Simulation summary

Q: What does DFT (LDA) give for CaCl4Sn in P4/nmm (P = 3 GPa)?
A: The orientationally averaged effective hole mass (harmonic average) is 1.244 m_0.